First-principles data

Within r2SCAN, the 99Ru Mössbauer parameters of hexagonal Ru6ScAs4 (space group P-6m2, No. 187) is found to have a mean isomer shift against Ru metal of -0.56 mm/s.